Q: What does r²SCAN give for Hg2LiNaF6 in R-3, rhombohedral?
A: The effective hole mass parallel to the ab plane is 6.8 m₀ and the effective mass of holes in the c direction is 12 m₀.

Q: What does r²SCAN give for Rb3CrO8 in I-42m, tetragonal?
A: The effective hole mass parallel to the ab plane is 5.3 m₀.

Task: estimate the r²SCAN result for SnMgTeO6 in P-31c, trigonal.
Answer: effective hole mass parallel to the ab plane 16 m₀ and effective mass of holes in the c direction 3.1 m₀

Task: estimate the r²SCAN result for BeP2N4 (beryllium phosphorus nitride) in R-3, rhombohedral.
Answer: effective hole mass parallel to the ab plane 0.93 m₀ and effective mass of holes in the c direction 1.9 m₀

Q: What does r²SCAN give for Rb2PuB2O6 in R-3m, rhombohedral?
A: The effective hole mass parallel to the ab plane is 1.5 m₀.

Q: What does r²SCAN+U give for PaCoLiO4 in Imma, orthorhombic?
A: The mh* along a is 2.0 m₀, the mh* along b is 3.5 m₀ and the effective mass of holes in the c direction is 6.2 m₀.

Task: estimate the r²SCAN result for Np2ClF5 in Immm, orthorhombic.
Answer: mh* along a 25 m₀

Task: estimate the r²SCAN+rVV10 result for KHgI3 (potassium triiodomercurate) in Pna21, orthorhombic.
Answer: effective mass of holes in the c direction 0.62 m₀, mh* along a 2.5 m₀ and mh* along b 2.6 m₀

Q: What does r²SCAN+U give for NiNb2O6 (nickel niobate) in P-1, triclinic?
A: The effective mass of holes at 3° to the a-axis is 4.9 m₀ and the hole effective mass at 15° from the c axis is 19 m₀.

Task: estimate the r²SCAN result for LiNbO3 (lithium niobate) in Pnma, orthorhombic.
Answer: mh* along b 1.6 m₀, mh* along a 4.9 m₀ and effective mass of holes in the c direction 7.4 m₀

Q: What does r²SCAN give for ScAgSeS in R3m, rhombohedral?
A: The effective hole mass parallel to the ab plane is 0.49 m₀ and the effective mass of holes in the c direction is 0.93 m₀.

Task: estimate the r²SCAN result for Ru2ZnO6 in P42/mnm, tetragonal.
Answer: effective hole mass parallel to the ab plane 2.1 m₀